First-principles data

[r2SCAN meta-GGA] Ga8NiY2 (P4/mmm, #123): energy above the convex hull = 35 meV atom⁻¹, atomization energy per atom = 3.74 eV/atom, density of states at the Fermi energy = 0.32 per eV per atom, bare linear specific-heat coefficient γb = 8.2 mJ/(mol K²), mass density = 6.72 g cm⁻³
[r2SCAN meta-GGA] schreibersite (NiFe2P): energy above the convex hull = 26 meV atom⁻¹, atomization energy per atom = 4.65 eV/atom, density of states at the Fermi energy = 0.50 per eV per atom, bare linear specific-heat coefficient γb = 4.68 mJ/(mol K²), mass density = 7.42 g cm⁻³
[r²SCAN+rVV10] AuSbSe (Pmn21): energy above the convex hull = 57 meV atom⁻¹, atomization energy per atom = 3.22 eV/atom, density of states at the Fermi energy = 0.19 per eV per atom, bare linear specific-heat coefficient γb = 1.32 mJ/(mol K²), mass density = 8.59 g cm⁻³, formation energy with SOC = -0.113 eV/atom
[r2SCAN meta-GGA] Sr2GeN2 (P42/mbc): energy above the convex hull = 0.0 meV atom⁻¹, atomization energy per atom = 4.23 eV/atom, density of states at the Fermi energy = 0.03 per eV per atom, bare linear specific-heat coefficient γb = 0.35 mJ/(mol K²), mass density = 4.91 g cm⁻³
[r2SCAN meta-GGA] InIr2Sr2 (Immm, #71): energy above the convex hull = 20 meV atom⁻¹, atomization energy per atom = 4.48 eV/atom, density of states at the Fermi energy = 0.37 per eV per atom, bare linear specific-heat coefficient γb = 4.30 mJ/(mol K²), mass density = 9.15 g cm⁻³, formation energy with SOC = -0.419 eV/atom
[r2SCAN meta-GGA] CuNdSi (P63/mmc, #194): energy above the convex hull = 0.0 meV atom⁻¹, density of states at the Fermi energy = 0.43 per eV per atom, bare linear specific-heat coefficient γb = 3.06 mJ/(mol K²), mass density = 6.43 g cm⁻³
[r2SCAN meta-GGA] BaAg2Sn2 (C2/m): energy above the convex hull = 0.0 meV atom⁻¹, atomization energy per atom = 3.29 eV/atom, density of states at the Fermi energy = 0.35 per eV per atom, bare linear specific-heat coefficient γb = 4.15 mJ/(mol K²), mass density = 7.25 g cm⁻³, formation energy with SOC = -0.433 eV/atom; vs experiment: BaAg2Sn2 (ThCr2Si2 type, I4/mmm): density 7.47 g/cm³ (X-ray density, X-ray diffraction)
[r2SCAN meta-GGA] ZnPdNiMg (F-43m, #216): energy above the convex hull = 101 meV atom⁻¹, atomization energy per atom = 3.37 eV/atom, density of states at the Fermi energy = 0.45 per eV per atom, bare linear specific-heat coefficient γb = 4.24 mJ/(mol K²), mass density = 7.76 g cm⁻³
[r2SCAN meta-GGA] IrMoV14 (P4/mmm, #123): energy above the convex hull = 11 meV atom⁻¹, atomization energy per atom = 5.06 eV/atom, density of states at the Fermi energy = 1.26 per eV per atom, bare linear specific-heat coefficient γb = 47.5 mJ/(mol K²), mass density = 7.77 g cm⁻³, formation energy with SOC = -0.173 eV/atom
[r2SCAN meta-GGA] Zn2EuAs2 (P-3m1, #164): energy above the convex hull = 0.0 meV atom⁻¹, atomization energy per atom = 3.00 eV/atom, density of states at the Fermi energy = 0.09 per eV per atom, bare linear specific-heat coefficient γb = 1.10 mJ/(mol K²), mass density = 6.64 g cm⁻³
[r2SCAN meta-GGA] Mn2AsTe (P-6m2): energy above the convex hull = 124 meV atom⁻¹, atomization energy per atom = 3.30 eV/atom, density of states at the Fermi energy = 0.41 per eV per atom, bare linear specific-heat coefficient γb = 3.84 mJ/(mol K²), mass density = 6.22 g cm⁻³, formation energy with SOC = -0.400 eV/atom
[r2SCAN meta-GGA] PtNb3C (Cmcm, #63): energy above the convex hull = 49 meV atom⁻¹, atomization energy per atom = 7.11 eV/atom, density of states at the Fermi energy = 0.72 per eV per atom, bare linear specific-heat coefficient γb = 8.45 mJ/(mol K²), mass density = 10.61 g cm⁻³, formation energy with SOC = -0.592 eV/atom
[r2SCAN meta-GGA] La3RuIn (P-1): energy above the convex hull = 62 meV atom⁻¹, atomization energy per atom = 4.54 eV/atom, density of states at the Fermi energy = 0.78 per eV per atom, bare linear specific-heat coefficient γb = 9.25 mJ/(mol K²), mass density = 7.15 g cm⁻³
[r²SCAN+rVV10] IrPdBr6 (C2/m, #12): energy above the convex hull = 71 meV atom⁻¹, atomization energy per atom = 2.92 eV/atom, density of states at the Fermi energy = 0.58 per eV per atom, bare linear specific-heat coefficient γb = 10.88 mJ/(mol K²), mass density = 6.04 g cm⁻³, formation energy with SOC = -0.308 eV/atom
[r2SCAN meta-GGA] Pd2NiY3 (P21/m, #11): energy above the convex hull = 16 meV atom⁻¹, atomization energy per atom = 4.93 eV/atom, density of states at the Fermi energy = 0.68 per eV per atom, bare linear specific-heat coefficient γb = 9.60 mJ/(mol K²), mass density = 6.91 g cm⁻³
[r2SCAN meta-GGA] In3Mg5 (Cmmm, #65): energy above the convex hull = 5 meV atom⁻¹, atomization energy per atom = 2.09 eV/atom, density of states at the Fermi energy = 0.37 per eV per atom, bare linear specific-heat coefficient γb = 7.04 mJ/(mol K²), mass density = 4.30 g cm⁻³
[r2SCAN meta-GGA] Al2Mg3Ba (C2/m, #12): energy above the convex hull = 35 meV atom⁻¹, atomization energy per atom = 2.52 eV/atom, density of states at the Fermi energy = 0.47 per eV per atom, bare linear specific-heat coefficient γb = 6.60 mJ/(mol K²), mass density = 2.70 g cm⁻³
[r2SCAN meta-GGA] TaRh3Sr8O16 (I-4, #82): energy above the convex hull = 2 meV atom⁻¹, atomization energy per atom = 5.53 eV/atom, density of states at the Fermi energy = 0.24 per eV per atom, bare linear specific-heat coefficient γb = 15.4 mJ/(mol K²), mass density = 6.17 g cm⁻³, formation energy with SOC = -2.529 eV/atom
[r2SCAN meta-GGA] Co2PtS4 (Fd-3m): energy above the convex hull = 73 meV atom⁻¹, atomization energy per atom = 4.31 eV/atom, density of states at the Fermi energy = 0.45 per eV per atom, bare linear specific-heat coefficient γb = 7.49 mJ/(mol K²), mass density = 6.82 g cm⁻³, formation energy with SOC = -0.452 eV/atom
[r2SCAN meta-GGA] NaCl-type TmAs: energy above the convex hull = 0.0 meV atom⁻¹, density of states at the Fermi energy = 0.08 per eV per atom, bare linear specific-heat coefficient γb = 0.38 mJ/(mol K²), mass density = 8.66 g cm⁻³
[r2SCAN meta-GGA] HfCoBC (P4/nmm): energy above the convex hull = 58 meV atom⁻¹, atomization energy per atom = 6.85 eV/atom, density of states at the Fermi energy = 0.23 per eV per atom, bare linear specific-heat coefficient γb = 2.20 mJ/(mol K²), mass density = 10.48 g cm⁻³, formation energy with SOC = -0.626 eV/atom
[r2SCAN meta-GGA] Al2Zn2Mg (I4/mmm, #139): energy above the convex hull = 75 meV atom⁻¹, atomization energy per atom = 2.39 eV/atom, density of states at the Fermi energy = 0.24 per eV per atom, bare linear specific-heat coefficient γb = 2.85 mJ/(mol K²), mass density = 3.96 g cm⁻³
[r²SCAN+rVV10] Nb2CSeS (P3m1): energy above the convex hull = 21 meV atom⁻¹, atomization energy per atom = 6.39 eV/atom, density of states at the Fermi energy = 0.22 per eV per atom, bare linear specific-heat coefficient γb = 2.60 mJ/(mol K²), mass density = 6.14 g cm⁻³
[r2SCAN meta-GGA] Pd9Cr2Mg (P4/mmm, #123): energy above the convex hull = 0.0 meV atom⁻¹, atomization energy per atom = 4.06 eV/atom, density of states at the Fermi energy = 1.15 per eV per atom, bare linear specific-heat coefficient γb = 32.4 mJ/(mol K²), mass density = 10.09 g cm⁻³
[r2SCAN meta-GGA] Ni3Y2P4 (P-4m2, #115): energy above the convex hull = 2 meV atom⁻¹, atomization energy per atom = 5.10 eV/atom, density of states at the Fermi energy = 0.31 per eV per atom, bare linear specific-heat coefficient γb = 6.66 mJ/(mol K²), mass density = 5.83 g cm⁻³
[r2SCAN meta-GGA] Ni2Sc2Y (P4/mbm, #127): energy above the convex hull = 109 meV atom⁻¹, atomization energy per atom = 4.56 eV/atom, density of states at the Fermi energy = 0.92 per eV per atom, bare linear specific-heat coefficient γb = 10.85 mJ/(mol K²), mass density = 5.14 g cm⁻³
[r2SCAN meta-GGA] CuPd2Ti (Pmmn, #59): energy above the convex hull = 15 meV atom⁻¹, atomization energy per atom = 4.71 eV/atom, density of states at the Fermi energy = 0.49 per eV per atom, bare linear specific-heat coefficient γb = 4.60 mJ/(mol K²), mass density = 9.54 g cm⁻³
[r2SCAN meta-GGA] Am6ScO12 (R-3, #148): energy above the convex hull = 15 meV atom⁻¹, atomization energy per atom = 6.00 eV/atom, density of states at the Fermi energy = 0.52 per eV per atom, bare linear specific-heat coefficient γb = 23.6 mJ/(mol K²), mass density = 10.35 g cm⁻³, formation energy with SOC = -3.353 eV/atom
[r2SCAN meta-GGA] Hf3Ir7Si4 (C2/m): energy above the convex hull = 0.0 meV atom⁻¹, atomization energy per atom = 7.27 eV/atom, density of states at the Fermi energy = 0.37 per eV per atom, bare linear specific-heat coefficient γb = 12.0 mJ/(mol K²), mass density = 15.57 g cm⁻³, formation energy with SOC = -0.997 eV/atom
[r2SCAN meta-GGA] IrThBC (P4/nmm, #129): energy above the convex hull = 0.0 meV atom⁻¹, atomization energy per atom = 7.46 eV/atom, density of states at the Fermi energy = 0.23 per eV per atom, bare linear specific-heat coefficient γb = 2.12 mJ/(mol K²), mass density = 12.88 g cm⁻³, formation energy with SOC = -0.736 eV/atom
[r2SCAN meta-GGA] Zr5TaC6 (C2/m): energy above the convex hull = 0.0 meV atom⁻¹, atomization energy per atom = 7.82 eV/atom, density of states at the Fermi energy = 0.17 per eV per atom, bare linear specific-heat coefficient γb = 4.9 mJ/(mol K²), mass density = 7.74 g cm⁻³, formation energy with SOC = -0.978 eV/atom
[r2SCAN meta-GGA] AgY2O4 (I4/mmm, #139): energy above the convex hull = 121 meV atom⁻¹, atomization energy per atom = 5.91 eV/atom, density of states at the Fermi energy = 0.07 per eV per atom, bare linear specific-heat coefficient γb = 1.19 mJ/(mol K²), mass density = 6.25 g cm⁻³